Calculated properties

Calculations on BiSc2 (P4/nmm) with DFT (r2SCAN) yield an ε2^inter(0.5 eV) of 31, an ε2^inter(0.75 eV) of 19, an ε2^inter(1 eV) of 17, an ε2^inter(1.25 eV) of 15, an ε2^inter(1.5 eV) of 18 and an ε2^inter(2 eV) of 11.